## Pb4SSe3 (space group P4/mmm)
PBE results
unit cell volume: 233.8 Å³
number of formula units Z: 1

## Ni4GeSi (space group P-6m2)
PET-OMat-S (machine-learned potential) results
unit cell volume: 68.40 Å³
number of formula units Z: 1